{"compound": "tetragonal HgF2", "space_group": "No. 129", "method": "PBE", "unit cell volume (6 atoms) [Å³]": 87.54}